First-principles data

## Nd2MgGeO6 [P21/c, no. 14]
DFT (r2SCAN) results
unit-cell volume (Z = 2): 230.2 Å³
volume per atom: 11.51 Å³

## Bi4Sb2Te9 [C2/m]
PET-OMAD-S+D3(BJ) (machine-learned potential) results
unit-cell volume: 927.6 Å³
number of formula units Z: 2
volume per atom: 30.92 Å³

## intermetallic PtRh5Al6 [Cmmm, no. 65]
DFT (PBEsol) results
cell volume V: 320.2 Å³
number of formula units Z: 2

## lithium cobalt chloride Li2CoCl4 [Cmmm, no. 65]
r2SCAN+U+rVV10 results
unit cell volume: 259.8 Å³
number of atoms in the cell: 14